First-principles data

Ga3CuNi4Y2 (space group P-4m2, tetragonal) / DFT-r2SCAN / Y 4d orbital occupancy per atom: 2.1 / normalized first moment of the occupied Y 4d projected density of states about E_F: -2.63 eV / Ni 3d orbital occupancy per atom: 8.9 / normalized first moment of the occupied Ni 3d projected density of states about E_F: -1.98 eV / Cu 3d orbital occupancy per atom: 9.7 / normalized first moment of the occupied Cu 3d projected density of states about E_F: -3.22 eV
aluminium (Al) (space group I4/mmm, tetragonal) / DFT-r2SCAN / Al 3p orbital occupancy per atom: 2.0 / normalized first moment of the occupied Al 3p projected density of states about E_F: -4.45 eV
RhCaO3 (space group P2_1/m, monoclinic) / DFT-r2SCAN / Rh 4d orbital occupancy per atom: 7.0 / normalized first moment of the occupied Rh 4d projected density of states about E_F: -3.45 eV / O 2p orbital occupancy per atom: 5.0 / normalized first moment of the occupied O 2p projected density of states about E_F: -3.69 eV
PuNp3Na4S8 (space group R-3m, rhombohedral) / DFT-r2SCAN / S 3p orbital occupancy per atom: 4.7 / centroid of the occupied S 3p PDOS (E_VBM = 0): -3.44 eV
Sc2(TeO3)3 (space group P63/m) / DFT-r2SCAN / Sc 3d orbital occupancy per atom: 1.2 / centroid of the occupied Sc 3d PDOS (E_VBM = 0): -2.49 eV / Te 5s orbital occupancy per atom: 1.3 / centroid of the occupied Te 5s PDOS (E_VBM = 0): -7.50 eV / Te 5p orbital occupancy per atom: 1.9 / centroid of the occupied Te 5p PDOS (E_VBM = 0): -3.58 eV
GdNiSn (space group Pnma) / DFT-r2SCAN / Sn 5s orbital occupancy per atom: 1.3 / normalized first moment of the occupied Sn 5s projected density of states about E_F: -7.75 eV / Sn 5p orbital occupancy per atom: 3.1 / normalized first moment of the occupied Sn 5p projected density of states about E_F: -2.57 eV
Cu4Ho3Ge4 (space group Immm, orthorhombic) / DFT-r2SCAN / Ho 5d orbital occupancy per atom: 2.3 / normalized first moment of the occupied Ho 5d projected density of states about E_F: -2.84 eV / Cu 3d orbital occupancy per atom: 9.7 / normalized first moment of the occupied Cu 3d projected density of states about E_F: -3.36 eV / Ge 4s orbital occupancy per atom: 1.4 / normalized first moment of the occupied Ge 4s projected density of states about E_F: -9.05 eV
AuRb2AsS4 (space group P2_1/m, monoclinic) / r²SCAN+rVV10 / Rb 4p orbital occupancy per atom: 6.0 / centroid of the occupied Rb 4p PDOS (E_VBM = 0): -10.26 eV / Au 5d orbital occupancy per atom: 9.6 / centroid of the occupied Au 5d PDOS (E_VBM = 0): -3.10 eV / As 4s orbital occupancy per atom: 1.4 / centroid of the occupied As 4s PDOS (E_VBM = 0): -13.10 eV
PdC8O2N2H10I2 (space group P-1, triclinic) / r²SCAN+rVV10 / C 2p orbital occupancy per atom: 2.7 / centroid of the occupied C 2p PDOS (E_VBM = 0): -5.71 eV / O 2p orbital occupancy per atom: 4.1 / centroid of the occupied O 2p PDOS (E_VBM = 0): -6.25 eV / I 5p orbital occupancy per atom: 5.4 / centroid of the occupied I 5p PDOS (E_VBM = 0): -1.16 eV
Y3Mg3IrPd2 (space group P-62m) / DFT-r2SCAN / Y 4d orbital occupancy per atom: 2.1 / normalized first moment of the occupied Y 4d projected density of states about E_F: -2.23 eV / Ir 5d orbital occupancy per atom: 8.5 / normalized first moment of the occupied Ir 5d projected density of states about E_F: -2.47 eV / Pd 4d orbital occupancy per atom: 9.4 / normalized first moment of the occupied Pd 4d projected density of states about E_F: -3.49 eV
SnPd8As2 (space group C2/m, monoclinic) / DFT-r2SCAN / Pd 4d orbital occupancy per atom: 9.3 / normalized first moment of the occupied Pd 4d projected density of states about E_F: -3.03 eV / Sn 5s orbital occupancy per atom: 1.4 / normalized first moment of the occupied Sn 5s projected density of states about E_F: -8.17 eV / Sn 5p orbital occupancy per atom: 2.6 / normalized first moment of the occupied Sn 5p projected density of states about E_F: -3.79 eV
Sn4Rb3Br12 (space group Im-3, cubic) / r²SCAN+rVV10 / Rb 4p orbital occupancy per atom: 6.0 / normalized first moment of the occupied Rb 4p projected density of states about E_F: -10.83 eV / Sn 5s orbital occupancy per atom: 1.8 / normalized first moment of the occupied Sn 5s projected density of states about E_F: -5.70 eV / Sn 5p orbital occupancy per atom: 1.6 / Br 4p orbital occupancy per atom: 5.4
NpI4O12 (space group P4_2/n, tetragonal) / r²SCAN+rVV10 / Np 6d orbital occupancy per atom: 1.3 / centroid of the occupied Np 6d PDOS (E_VBM = 0): -4.81 eV / Np 5f orbital occupancy per atom: 3.7 / centroid of the occupied Np 5f PDOS (E_VBM = 0): -0.60 eV / I 5p orbital occupancy per atom: 2.2 / centroid of the occupied I 5p PDOS (E_VBM = 0): -5.99 eV
La2Bi7O14 (space group P1) / r²SCAN+rVV10 / La 5d orbital occupancy per atom: 1.1 / centroid of the occupied La 5d PDOS (E_VBM = 0): -2.87 eV / La 4f orbital occupancy per atom: 0.2 / centroid of the occupied La 4f PDOS (E_VBM = 0): -1.86 eV / Bi 6s orbital occupancy per atom: 1.6 / centroid of the occupied Bi 6s PDOS (E_VBM = 0): -8.37 eV
ReHfSi2 (space group Pbam, orthorhombic) / DFT-r2SCAN / Hf 5d orbital occupancy per atom: 3.2 / normalized first moment of the occupied Hf 5d projected density of states about E_F: -3.25 eV / Re 5d orbital occupancy per atom: 6.2 / normalized first moment of the occupied Re 5d projected density of states about E_F: -3.28 eV / Si 3p orbital occupancy per atom: 2.8 / normalized first moment of the occupied Si 3p projected density of states about E_F: -4.31 eV
Mn2PrBaO6 (space group P4/mmm, tetragonal) / r²SCAN+U / Ba 5p orbital occupancy per atom: 5.9 / normalized first moment of the occupied Ba 5p projected density of states about E_F: -11.20 eV / Pr 5d orbital occupancy per atom: 1.2 / normalized first moment of the occupied Pr 5d projected density of states about E_F: -3.60 eV / Mn 3d orbital occupancy per atom: 4.9 / normalized first moment of the occupied Mn 3d projected density of states about E_F: -4.35 eV
Pb2Cs3I3Br4 (space group Immm, orthorhombic) / r²SCAN+rVV10 / Cs 5p orbital occupancy per atom: 6.0 / centroid of the occupied Cs 5p PDOS (E_VBM = 0): -8.10 eV / Pb 6s orbital occupancy per atom: 2.0 / centroid of the occupied Pb 6s PDOS (E_VBM = 0): -7.03 eV / Pb 6p orbital occupancy per atom: 1.5 / I 5p orbital occupancy per atom: 5.5
Sc2TeS (space group P63/mmc) / DFT-r2SCAN / Sc 3d orbital occupancy per atom: 2.0 / normalized first moment of the occupied Sc 3d projected density of states about E_F: -2.99 eV / Te 5s orbital occupancy per atom: 1.7 / normalized first moment of the occupied Te 5s projected density of states about E_F: -12.49 eV / Te 5p orbital occupancy per atom: 4.6 / normalized first moment of the occupied Te 5p projected density of states about E_F: -4.08 eV
CdLa2B10O19 (space group C2, monoclinic) / DFT-r2SCAN / B 2p orbital occupancy per atom: 1.1 / centroid of the occupied B 2p PDOS (E_VBM = 0): -5.19 eV / O 2p orbital occupancy per atom: 4.9 / centroid of the occupied O 2p PDOS (E_VBM = 0): -3.01 eV
Cu2Ti3Zr2 (space group R3m, rhombohedral) / DFT-r2SCAN / Zr 4d orbital occupancy per atom: 3.3 / normalized first moment of the occupied Zr 4d projected density of states about E_F: -1.84 eV / Ti 3d orbital occupancy per atom: 2.9 / normalized first moment of the occupied Ti 3d projected density of states about E_F: -1.38 eV / Cu 3d orbital occupancy per atom: 9.6 / normalized first moment of the occupied Cu 3d projected density of states about E_F: -3.44 eV
Ru3MnHf4 (space group Pmmm, orthorhombic) / DFT-r2SCAN / Hf 5d orbital occupancy per atom: 2.9 / normalized first moment of the occupied Hf 5d projected density of states about E_F: -2.47 eV / Mn 3d orbital occupancy per atom: 6.0 / normalized first moment of the occupied Mn 3d projected density of states about E_F: -0.95 eV / Ru 4d orbital occupancy per atom: 7.4 / normalized first moment of the occupied Ru 4d projected density of states about E_F: -2.54 eV
Fe3P2O11H3 (space group Pbcn, orthorhombic) / r²SCAN+U / Fe 3d orbital occupancy per atom: 5.6 / centroid of the occupied Fe 3d PDOS (E_VBM = 0): -5.94 eV / H 1s orbital occupancy per atom: 0.3 / centroid of the occupied H 1s PDOS (E_VBM = 0): -6.31 eV / P 3p orbital occupancy per atom: 1.0 / centroid of the occupied P 3p PDOS (E_VBM = 0): -5.47 eV
K2Zn2MnTe4 (space group C2/m) / r²SCAN+rVV10 / K 3p orbital occupancy per atom: 6.0 / centroid of the occupied K 3p PDOS (E_VBM = 0): -14.88 eV / Zn 3d orbital occupancy per atom: 10 / centroid of the occupied Zn 3d PDOS (E_VBM = 0): -7.68 eV / Mn 3d orbital occupancy per atom: 5.4 / centroid of the occupied Mn 3d PDOS (E_VBM = 0): -3.69 eV
Fe5Mo2SiB2 (space group P4/mbm, tetragonal) / DFT-r2SCAN / Mo 4d orbital occupancy per atom: 5.2 / normalized first moment of the occupied Mo 4d projected density of states about E_F: -3.12 eV / Fe 3d orbital occupancy per atom: 6.9 / normalized first moment of the occupied Fe 3d projected density of states about E_F: -2.44 eV / Si 3p orbital occupancy per atom: 2.9 / normalized first moment of the occupied Si 3p projected density of states about E_F: -4.86 eV